{"formula": "ZrSBr", "sg": "No. 59", "xc": "r²SCAN+rVV10", "unit-cell volume [Å³]": 145.3, "number of atoms in the cell": 6, "volume per atom [Å³]": 24.22}
{"formula": "CrNbN2", "sg": "No. 123", "xc": "DFT-PBE", "unit cell volume (Z = 1) [Å³]": 40.38}
{"formula": "CsBiSnS3", "sg": "No. 11", "xc": "r²SCAN+rVV10", "unit-cell volume (Z = 2) [Å³]": 384.2}
{"formula": "Cs2CaTe2", "sg": "No. 36", "xc": "r²SCAN+rVV10", "cell volume V [Å³]": 973.8, "number of atoms in the cell": 20}
{"formula": "MgZn4Te4S", "sg": "I-4", "xc": "DFT (LDA)", "unit cell volume [Å³]": 526.1, "number of formula units Z": 2}
{"formula": "tellurium (Te)", "sg": "No. 221", "xc": "SevenNet-l3i5 (machine-learned potential)", "volume of the unit cell (1 atom) [Å³]": 32.67, "volume per atom [Å³]": 32.67}
{"formula": "MnCo2NiAl4", "sg": "No. 65", "xc": "DFT-PBEsol", "volume of the unit cell [Å³]": 373.9, "number of formula units Z": 4}
{"formula": "Li2Cd2BrCl5", "sg": "No. 1", "xc": "hybrid DFT (HSE06)", "unit cell volume (10 atoms) [Å³]": 226.6}
{"formula": "V2FeW", "sg": "No. 123", "xc": "OFR2", "conventional cell volume [Å³]": 51.73, "number of atoms in the cell": 4}
{"formula": "monoclinic GaAlO3", "sg": "No. 12", "xc": "DFT (r2SCAN)", "unit cell volume (20 atoms) [Å³]": 196.8, "volume per atom [Å³]": 9.840}
{"formula": "BaSr2CaPt", "sg": "P4/mmm", "xc": "DFT-PBEsol", "unit cell volume (5 atoms) [Å³]": 204.2}
{"formula": "YNi4Si", "sg": "No. 65", "xc": "MACE-MPA-0 (machine-learned potential)", "volume of the unit cell [Å³]": 163.9, "number of atoms in the cell": 12}
{"formula": "pyrochlore bismuth tin oxide", "xc": "SevenNet-l3i5+D3(BJ) (machine-learned potential)", "unit cell volume [Å³]": 1219, "number of atoms in the cell": 88}
{"formula": "CsKBeBr4", "sg": "No. 11", "xc": "r²SCAN+rVV10", "unit cell volume (14 atoms) [Å³]": 444.9}
{"formula": "Ca2BiTaO6", "sg": "No. 148", "xc": "SevenNet-0 (machine-learned potential)", "unit cell volume (hexagonal axes, Z = 3) [Å³]": 434.3}
{"formula": "KPb2", "sg": "No. 227", "xc": "PBE+D3(BJ)", "volume of the unit cell (Z = 8) [Å³]": 834.1}
{"formula": "TaNbBi2", "sg": "No. 7", "xc": "DFT-PBE", "unit cell volume [Å³]": 185.5, "number of formula units Z": 2}
{"formula": "Mo3IrN", "sg": "Pm-3m", "xc": "DFT (r2SCAN)", "conventional cell volume (Z = 1) [Å³]": 67.41}
{"formula": "In2CS", "sg": "No. 156", "xc": "DFT-PBEsol", "cell volume V [Å³]": 81.89, "number of formula units Z": 1, "volume per atom [Å³]": 20.47}
{"formula": "CaSn4Se6", "sg": "No. 35", "xc": "PET-OMat-S (machine-learned potential)", "cell volume V [Å³]": 623.4, "number of atoms in the cell": 22}
{"formula": "BaLaPt2Zn2", "sg": "No. 164", "xc": "MACE-MPA-0 (machine-learned potential)", "unit cell volume (Z = 1) [Å³]": 150.4}
{"formula": "TaVGe", "sg": "No. 62", "xc": "DFT-PBEsol", "unit cell volume [Å³]": 178.7, "number of formula units Z": 4}
{"formula": "monoclinic RbTaO3", "sg": "C2/m", "xc": "DFT (r2SCAN)", "volume of the unit cell (Z = 8) [Å³]": 666.4}
{"formula": "Y2FeMoCSi2", "sg": "No. 8", "xc": "hybrid DFT (HSE06)", "cell volume V (14 atoms) [Å³]": 228.3, "volume per atom [Å³]": 16.31}
{"formula": "Co2TiSn", "sg": "No. 194", "xc": "DFT (r2SCAN)", "conventional cell volume (Z = 2) [Å³]": 115.8}
{"formula": "caesium cadmium triiodide (CsCdI3)", "sg": "No. 221", "xc": "DFT (r2SCAN)", "unit cell volume [Å³]": 213.8, "number of atoms in the cell": 5, "volume per atom [Å³]": 42.75}
{"formula": "BaMnSbAs", "sg": "No. 63", "xc": "DFT (r2SCAN)", "cell volume V [Å³]": 449.8, "number of atoms in the cell": 16}
{"formula": "HgSc5Cr5F30", "sg": "No. 82", "xc": "r²SCAN+U", "unit-cell volume (82 atoms) [Å³]": 1215}
{"formula": "ScY2GaN4", "sg": "No. 166", "xc": "PET-OMat-S (machine-learned potential)", "conventional cell volume (hexagonal axes) [Å³]": 304.0, "number of formula units Z": 3}
{"formula": "Ga3Al2NSb4", "sg": "No. 160", "xc": "hybrid DFT (HSE06)", "volume of the unit cell (hexagonal axes, 30 atoms) [Å³]": 769.1}
{"formula": "Sn2CuIn", "sg": "No. 123", "xc": "BLYP", "unit cell volume [Å³]": 104.3, "number of atoms in the cell": 4}
{"formula": "rock-salt lanthanum monoselenide", "xc": "rVV10", "unit cell volume [Å³]": 233.7, "number of formula units Z": 4}